formula; space group; theory; result
dhcp Al; P6_3/mmc, hexagonal; DFT-PBEsol; "conventional cell volume 65.19 Å³; number of atoms in the cell 4"
intermetallic Co3Ni2Rh; C2/m, monoclinic; r2SCAN+rVV10; "volume of the conventional unit cell 134.4 Å³; number of atoms in the cell 12; volume per atom 11.20 Å³"
HfZr2MoC4; Cm; DFT-r2SCAN; "volume of the unit cell 205.0 Å³; number of formula units Z 2"
Ca2TeSO8; P-4m2, tetragonal; DFT-PBEsol; volume of the conventional unit cell (Z = 1) 345.1 Å³
intermetallic Pa2MgIr2; P4/mbm, tetragonal; DFT-r2SCAN; unit-cell volume (Z = 2) 210.7 Å³
intermetallic La3CuZn2; P4/mmm, tetragonal; DFT-r2SCAN; "cell volume 154.4 Å³; number of atoms in the cell 6"
intermetallic Hf3Cd2HgGa6; C2/m, monoclinic; MACE-MPA-0 (machine-learned potential); "cell volume (Z = 2) 440.5 Å³; volume per atom 18.36 Å³"
Sn3Ge2 (tin germanide); R3m, rhombohedral; DFT-PBEsol; "unit cell volume (hexagonal axes) 895.1 Å³; number of formula units Z 6; volume per atom 29.84 Å³"
Ge2TiSiO8; Pmmm, orthorhombic; DFT-r2SCAN; "volume of the conventional unit cell (Z = 1) 111.1 Å³; volume per atom 9.255 Å³"
TaVWRu; P4mm; DFT (LDA); "cell volume V 58.52 Å³; number of formula units Z 1"
InBiO4 (indium bismuth oxide); P2/c, monoclinic; PET-OMat-S+D3(BJ) (machine-learned potential); unit cell volume (12 atoms) 161.4 Å³
intermetallic VIr3; I4/mmm, tetragonal; DFT (LDA); "unit cell volume 107.6 Å³; number of formula units Z 2"